When a (110) slab of Pt3Al (space group I4/mcm, no. 140) (terminated by a half layer of Pt over Pt) is calculated with DFT (r2SCAN), the surface energy is 2.1 J m-2.
We ran r2SCAN0 on Ca6MoWO12 (space group R-3, no. 148) (+1% uniaxial strain along [11-20]) and found that its theoretical energy band gap is 5.2 eV.